Crystal; Space group; Theory; Result
Pb2SSe; P4/mmm; revPBE; "cell volume 117.1 Å³; number of formula units Z 1"
CsCl-type RhIn; -; RPBE; unit cell volume (Z = 1) 35.04 Å³
orthorhombic CuZnSn4O10; #38; MACE-MPA-0 (machine-learned potential); "volume of the conventional unit cell 434.2 Å³; number of atoms in the cell 32; volume per atom 13.57 Å³"
hexagonal Sc2NSe; #194; r2SCAN meta-GGA; "cell volume V 123.0 Å³; number of atoms in the cell 8"
rhombohedral Ti2ZnAl3; #166; HSE06 hybrid DFT; "unit cell volume (hexagonal axes, 18 atoms) 278.8 Å³; volume per atom 15.49 Å³"
orthorhombic CaIrGaSn; #38; r2SCAN meta-GGA; conventional cell volume (16 atoms) 332.6 Å³
cubic Nb6AlGa; #200; DFT-LDA; "conventional cell volume 131.7 Å³; number of formula units Z 1"
tetragonal platinum monoboride; #129; r2SCAN meta-GGA; "unit cell volume 46.68 Å³; number of formula units Z 2; volume per atom 11.67 Å³"
tetragonal PtPd2NiSi2; #115; GGA-PBEsol; "volume of the unit cell (Z = 1) 87.11 Å³; volume per atom 14.52 Å³"
hexagonal BaPtZn; #194; r2SCAN+rVV10; "unit-cell volume 153.2 Å³; number of formula units Z 2"
Cs2CeCl6; P-3m1; MACE-MPA-0+D3(BJ) (machine-learned potential); "unit cell volume 297.2 Å³; number of atoms in the cell 9"
monoclinic ordered Y2HfAs2.5P0.5; #8; r2SCAN meta-GGA; "volume of the conventional unit cell 536.9 Å³; number of atoms in the cell 24"
tetragonal FeCoGa2; #139; r2SCAN meta-GGA; "unit cell volume (Z = 2) 97.36 Å³; volume per atom 12.17 Å³"
rhombohedral Ni3Rh3Ga; #148; r2SCAN meta-GGA; "unit cell volume (hexagonal axes, 42 atoms) 526.3 Å³; volume per atom 12.53 Å³"
hexagonal barium germanate; #185; HSE06 hybrid DFT; unit cell volume (Z = 6) 429.9 Å³
cubic RbPtBi; #198; GGA-PBEsol; "unit cell volume 394.2 Å³; number of formula units Z 4"